{"formula": "Ga4NP2As", "sg": "Pmm2", "xc": "HSE06", "volume of the conventional unit cell (8 atoms) [Å³]": 146.7}
{"formula": "barium strontium uranium oxide Ba2SrUO6", "sg": "P21/c", "xc": "HSE06", "volume of the conventional unit cell [Å³]": 346.0, "number of formula units Z": 2}